{"compound": "monoclinic O5TaV", "space_group": "P2/m, no. 10", "method": "DFT (PBEsol)", "unit-cell volume [Å³]": 219.0, "number of atoms in the cell": 14}
{"compound": "orthorhombic Al5Fe6Ga", "space_group": "Cmmm, no. 65", "method": "r2SCAN meta-GGA", "unit-cell volume (24 atoms) [Å³]": 306.7}